Q: What does DFT (PBEsol) give for In₄Ba₃O₉ (R32, #155)?
A: The formation energy per atom is -2.04 eV atom⁻¹.

In the lab, CoF3 (R-3c) shows a formation enthalpy of -790 kJ/mol (298 K).
Q: What does r2SCAN+U give for CoF₃ (cobalt(III) fluoride) (C2/c, #15)?
A: The formation energy per atom is -2.13 eV atom⁻¹.

Task: estimate the DFT-LDA result for Cu₂NiBa (R3m, #160) (remark: doubtful: it includes the strain energy of another functional's geometry).
Answer: formation energy per atom 0.01 eV atom⁻¹

Task: estimate the r2SCAN meta-GGA result for Cu₂NiCa (R3̄m, #166).
Answer: formation energy per atom -0.06 eV atom⁻¹

Q: What does HSE06 hybrid DFT give for Ag₂F₃ (R3̄c, #167) (started as R-3) (remark: doubtful: it includes the strain energy of another functional's geometry)?
A: The formation energy per atom is -1.00 eV atom⁻¹.

Q: What does r2SCAN meta-GGA give for Sc₄MgNa₂Si₈O₂₄ (C2/m, #12)?
A: The formation energy per atom is -3.18 eV atom⁻¹.

Q: What does r2SCAN+rVV10 give for K4LaY3Te8 (R-3m)?
A: The formation energy per atom is -1.68 eV atom⁻¹.

Q: What does PET-OMat-S (machine-learned potential) give for MnFe2Al (P4/mmm)?
A: The formation energy per atom is -0.17 eV atom⁻¹.

Task: estimate the BLYP result for Pb₅S₂Se₂Te (C2/m, #12) (remark: doubtful: it includes the strain energy of another functional's geometry).
Answer: formation energy per atom -0.50 eV atom⁻¹

Q: What does DFT (PBEsol) give for Ga₂PSb (Cm, #8)?
A: The formation energy per atom is -0.22 eV atom⁻¹.

Task: estimate the r2SCANh result for RuCa₂Ge₂ (C2/m, #12).
Answer: formation energy per atom -0.63 eV atom⁻¹

Q: What does r2SCAN meta-GGA give for Ga₃Ni₂La (P6/mmm, #191)?
A: The formation energy per atom is -0.57 eV atom⁻¹.